First-principles data

Positive charge carriers (holes) in TaLaCa₂N₄ (Pmn2₁, orthorhombic) was studied in r2SCAN + spin-orbit coupling, where its highest power factor over relaxation time (300 K) equals 8.6 ×10¹⁰ W/(m K² s), its highest power factor over relaxation time (600 K) equals 21 ×10¹⁰ W/(m K² s) and its highest power factor over relaxation time (900 K) equals 28 ×10¹⁰ W/(m K² s).